First-principles data

Crystal, Space group, Method, Result
monoclinic AlVW2O8, P2/c, r2SCAN+U, unit cell volume 249.8 Å³; number of formula units Z 2; volume per atom 10.41 Å³
hexagonal La2CdCuSi2, P-6m2, WC, unit cell volume (Z = 1) 135.4 Å³